Simulation summary

K5US5 (space group C2/m) | r2SCAN+rVV10 shifted to the HSE06 gap | refractive index at long wavelengths 1.97 | electronic permittivity 3.89 | refractive index at 589 nm 2.09 | birefringence at long wavelengths 0.015 | birefringence at 589 nm 0.051 | onset of direct absorption at 1 per μm 3.01 eV
Rb2CuAlP2 (space group Ibam) | r2SCAN+rVV10 | energy above hull 58 meV/atom | cohesive energy 3.30 eV/atom | density 3.89 g/cm³
Sb4Te5S (space group Cm) | r2SCAN+rVV10 | net magnetic moment 0.00 μB/atom
NaTlS (space group P4/nmm) | HSE06 | mean electron effective mass 0.27 m_e